Computed values

GdO₃H₃ (space group P6₃/m) by r2SCAN shifted to the HSE06 gap -> refractive index at long wavelengths 1.77, electronic permittivity 3.13, refractive index at 589 nm 1.79, birefringence at long wavelengths 0.023, birefringence at 589 nm 0.027, Abbe number 55
C₁₇H₈Fe₂O₅ (space group P-1) by r2SCAN+rVV10 shifted to the HSE06 gap -> refractive index at long wavelengths 2.00, electronic permittivity 4.00, refractive index at 589 nm 2.12, birefringence at long wavelengths 0.210, birefringence at 589 nm 0.318, Abbe number 8.9
Na3Cr2TiS6 (space group C2/m) by r2SCAN shifted to the HSE06 gap -> refractive index at long wavelengths 2.45, electronic permittivity 6.01, refractive index at 589 nm 2.73, birefringence at long wavelengths 0.281, birefringence at 589 nm 0.530, onset of direct absorption at 1 per μm 2.07 eV
Mo₂GdFrO₈ (space group P-3m1) by r2SCAN+U shifted to the HSE06 gap -> refractive index at long wavelengths 1.76, electronic permittivity 3.11, refractive index at 589 nm 1.80, birefringence at long wavelengths 0.032, birefringence at 589 nm 0.033, Abbe number 31